r2SCAN meta-GGA run on cubic Cr3Al [#223] finished: first-neighbor distance r(Cr–Cr) = 2.44 Å, nearest-neighbour Cr–Al distance = 2.73 Å
r2SCAN meta-GGA run on hexagonal Zr6RhP2 [#189] finished: ħω_p = 3.18 eV, √⟨v_F²⟩ = 2.79 ×10⁵ m/s, product of electrical resistivity ρ and carrier mean free path λ = 14.6 ×10⁻¹⁶ Ω m², minimum plasma energy ħω_p = 2.54 eV, ω_p,max = 4.18 eV, ρλ product along the best axis = 9.10 ×10⁻¹⁶ Ω m²
r2SCAN meta-GGA run on monoclinic Ba2Ti6O13 [#12] finished: mean-field ordering temperature = 184 K, Curie-Weiss temperature θ_CW = -90 K
r2SCAN meta-GGA run on Ba4Pt3Ag [Pmm2] finished: average interband ε₂ between 800 and 2500 nm = 9.9
r²SCAN+rVV10 run on monoclinic C8H8CuN2O6 [#14] finished: magnitude of C_Q(Cu) = 83.4 MHz, highest NQR transition frequency for Cu = 42.6 MHz
DFT (PBEsol) run on LaAg2SnGe [I4mm] (remark: without LO-TO splitting) finished: ω_max(Γ) = 225 cm⁻¹
r2SCAN meta-GGA run on CaPd3Bi [Imma] finished: unscreened plasma energy of the conduction electrons = 3.99 eV, minimum unscreened plasma energy over polarizations = 3.17 eV, lowest-energy plasmon = 10.18 eV, plasmonic quality factor −ε_1/ε_2 at 633 nm = 0.36, solar absorptivity of the opaque material = 40 %, visible light transmission (VLT) through a 10 nm film = 28 %
HSE06 hybrid DFT run on (100)-oriented tetragonal In3Ga2P5 surface [#119], 8.0 Å thick film finished: calculated energy band gap = 1.90 eV
HSE06 hybrid DFT run on cubic AgMgCr4Se8 [#216] finished: calculated energy band gap = 0.00 eV
r²SCAN+U+rVV10 run on monoclinic Li2MoP5O15 [#11] finished: mean atomic volume = 12.7 Å3/atom
r²SCAN+rVV10 run on orthorhombic Ca3GaP [#62] finished: interband ε_2 at 0.5 eV = 13, interband ε_2 at 0.75 eV = 10, interband ε_2 at 1 eV = 16, interband ε_2 at 1.25 eV = 12, interband ε_2 at 1.5 eV = 9.2, interband ε_2 at 2 eV = 11
DD-RSH-CAM run on rhombohedral Pb2ZrTiO6 [#160], W at an interstitial site (W_i) (remark: further charges may be stable) finished: (6+/5+) defect level above the top of the valence band = 2.24 eV, (6+/5+) defect level below the bottom of the conduction band = 2.12 eV, (5+/2+) defect level above the top of the valence band = 2.51 eV, (5+/2+) defect level below the bottom of the conduction band = 1.84 eV
r²SCAN+rVV10 run on NdZn(110) grown on nickel nitride (11-21) finished: ideal work of separation (W_sep) = 3.30 J m-2, shortest nearest-neighbor distance across the interface = 2.22 Å
r²SCAN+rVV10 run on Tl2In2SiS6 [I4/mcm] finished: magnetization M = 0.00 μB/atom
r2SCAN meta-GGA run on orthorhombic ZrSi [#63], NSP calculation finished: mass per unit volume = 5.43 g/cm3, crystal binding energy relative to isolated atoms = 6.06 eV per atom, N(E_F) = 0.354 per eV per atom [experiment: ZrSi (phase not stated): density = 5.56 g/cm³ (X-ray)]
HSE06 hybrid DFT run on In0.967B0.033N [#186], chemically disordered alloy finished: calculated SOC-corrected band gap = 0.75 eV, calculated bandgap bowing coefficient b = 7.33 eV